First-principles data

- Cu$_3$NbS$_4$ (I$\bar{4}$2m): HSE06 volume of the conventional unit cell (Z = 2) 305.6 Å³
- Co$_5$Al$_2$Ga$_4$ (Imm2): r²SCAN unit cell volume 267.9 Å³, number of atoms in the cell 22, volume per atom 12.18 Å³
- AlCNi3 (Pm-3m): LDA unit-cell volume 50.27 Å³, number of formula units Z 1, volume per atom 10.05 Å³
- Pt$_8$Ni (I4/mmm): SevenNet-0 (machine-learned potential) cell volume V (Z = 2) 274.4 Å³, volume per atom 15.24 Å³
- LiAlTiSe4 (P2/m): r²SCAN unit cell volume 149.0 Å³, number of atoms in the cell 7
- Ge2N2O (Cmc21): MACE-MPA-0 (machine-learned potential) cell volume V (20 atoms) 283.1 Å³
- KScZr2O6 (Amm2): PBEsol cell volume V 279.0 Å³, number of formula units Z 2
- Rb$_2$CoTe$_2$ (Ibam): r2SCAN+rVV10 cell volume 743.4 Å³, number of atoms in the cell 20, volume per atom 37.17 Å³